DFT results

compound, symmetry, method, remark, enthalpy of mixing ΔH_mix from the I4/m end members La5TlSe4 and La5TlS4 [meV per atom]
La5TlSe2S2, "Cm, #8", BLYP, doubtful: it includes the strain energy of another functional's geometry, 4.619